First-principles data

crystal & space group & functional & bulk modulus B [GPa] \\
\hline
GeAsTe3 & P-31m & r2SCAN+rVV10 & 28 \\